Calculated properties

monoclinic Sr₂SnGeO₆ [C2/m, monoclinic] by DFT (r2SCAN) → mean distance from the Ge site to its 6 nearest neighbours 1.905 Å